Q: What does MACE-MPA-0 (machine-learned potential) give for WVO4 (space group Cmmm, orthorhombic) (remark: doubtful: it relaxed to a cell whose proportions differ from the given one's by over 8%)?
A: The unit cell volume (Z = 2) is 138.6 Å³.

Task: estimate the LC-ωPBE result for Pb3HgS4 (space group P-43m).
Answer: unit cell volume 259.1 Å³ and number of atoms in the cell 8

Q: What does LDA give for cubic strontium titanium oxide?
A: The unit cell volume (Z = 1) is 57.41 Å³.

Q: What does optB86b-vdW give for gold diantimonide (space group Fm-3m, cubic)?
A: The volume of the conventional unit cell is 319.5 Å³ and the number of formula units Z is 4.

Q: What does PBE give for CdHgO2 (space group P4/mmm, tetragonal)?
A: The unit cell volume is 56.88 Å³ and the number of formula units Z is 1.

Q: What does PBE+U give for GdPtCu5 (space group Pnma, orthorhombic)?
A: The unit cell volume is 430.4 Å³ and the number of formula units Z is 4.

Task: estimate the r2SCAN+U result for Mn3SiO5 (space group C2/m, monoclinic).
Answer: unit cell volume 494.3 Å³ and number of formula units Z 4

Task: estimate the PBEsol result for Ba4CaTe5 (space group I4/mmm).
Answer: unit cell volume (20 atoms) 798.6 Å³

Q: What does r2SCAN+rVV10 give for Ga2TeSeS (space group Cc, monoclinic)?
A: The unit cell volume (Z = 4) is 529.8 Å³ and the volume per atom is 26.49 Å³.

Task: estimate the LDA result for Ga2AlAs2Sb (space group P3m1, trigonal).
Answer: volume of the conventional unit cell 144.8 Å³, number of atoms in the cell 6 and volume per atom 24.13 Å³

Q: What does PBE give for VSi4C5 (space group R3m)?
A: The conventional cell volume (hexagonal axes, 30 atoms) is 321.9 Å³ and the volume per atom is 10.73 Å³.

Task: estimate the PBEsol result for Ag3AsSe3 (space group R3c).
Answer: unit cell volume (hexagonal axes) 934.1 Å³, number of atoms in the cell 42 and volume per atom 22.24 Å³

Q: What does r2SCAN+rVV10 give for SrLaPd (space group Pnma, orthorhombic)?
A: The volume of the conventional unit cell is 366.2 Å³ and the number of atoms in the cell is 12.

Q: What does r2SCAN+rVV10 give for FeBi2F8 (space group C2/m, monoclinic)?
A: The cell volume V (Z = 2) is 314.2 Å³ and the volume per atom is 14.28 Å³.

Q: What does PBEsol give for Ta3NbN4O4 (space group Cm, monoclinic)?
A: The volume of the unit cell is 321.7 Å³ and the number of atoms in the cell is 24.

Task: estimate the PBEsol result for In2AlGaSe6 (space group P1).
Answer: conventional cell volume 266.5 Å³ and number of atoms in the cell 10